Task: estimate the HSE06+BSE result for silicon dioxide (SiO₂) (C222₁, #20) ([001] axis strained by +4.5%, remaining dimensions unchanged) (remark: doubtful: the cell's symmetry or starting geometry may have kept it from a lower structure).
Answer: lowest direct exciton binding energy 1.380 eV and index of refraction at 589 nm (excitons included) 1.540
Measurements on unstrained SiO2 (amorphous, fused quartz) find a refractive index of 1.46 (visible). Measurements on unstrained SiO2 (α-quartz, P3121) find an exciton binding energy of 0.6 eV (single crystal, approximate, absorption edge minus first exciton peak).